DFT results

formula, symmetry, method, result
Pb3Zn2SeTe4, R3m, r2SCAN, cell volume (hexagonal axes) 1103 Å³; number of formula units Z 3
ScPdSn, F-43m, r²SCAN+rVV10, conventional cell volume (12 atoms) 255.8 Å³
Be3La2Sb4, P-6m2, PET-MAD-S 1.6 (machine-learned potential), unit cell volume 267.4 Å³; number of atoms in the cell 9
W2SSe3, P3m1, vdW-DF2, unit cell volume 135.3 Å³; number of atoms in the cell 6
Nb5GaSb2, I4/mcm, r2SCAN, cell volume V 584.3 Å³; number of formula units Z 4
titanium(II) bromide, C2/m, rVV10, unit cell volume 288.1 Å³; number of formula units Z 4; volume per atom 24.01 Å³
CaLa2SnO6, R3, r2SCAN, unit cell volume (hexagonal axes) 456.9 Å³; number of atoms in the cell 30; volume per atom 15.23 Å³
wurtzite aluminium nitride, -, AM05, volume of the unit cell (4 atoms) 42.06 Å³
Y4CuTe3, Cmmm, HSE06, unit-cell volume 446.1 Å³; number of atoms in the cell 16; volume per atom 27.88 Å³
nickel disilicide, Fm-3m, MS2, volume of the unit cell (12 atoms) 157.8 Å³; volume per atom 13.15 Å³
PtIr3Al4, Im-3m, OFR2, unit cell volume 217.8 Å³; number of atoms in the cell 16; volume per atom 13.61 Å³
NaCaCu2P2, P63/mmc, r2SCAN, unit cell volume (12 atoms) 223.7 Å³; volume per atom 18.64 Å³